Calculated properties

compound  symmetry  functional  result
Mn2Fe  I4/mmm  r2SCAN  principal EFG component V$_{zz}$ at the Mn site -0.88 ×10²¹ V/m²; EFG asymmetry (Mn) 0.01; magnitude of the Mn quadrupole coupling constant 6.99 MHz; frequency of the uppermost Mn NQR line 2.10 MHz; principal EFG component V$_{zz}$ at the Fe site 2.01 ×10²¹ V/m²; EFG asymmetry (Fe) 0.02
tetragonal LaTiTaGe$_2$  I$\bar{4}$m2  r2SCAN  principal EFG component V$_{zz}$ at the La site -9.93 ×10²¹ V/m²; EFG asymmetry (La) 0.00; magnitude of the La quadrupole coupling constant 49.5 MHz; frequency of the uppermost La NQR line 10.6 MHz; principal EFG component V$_{zz}$ at the Ti site 2.92 ×10²¹ V/m²; EFG asymmetry (Ti) 0.00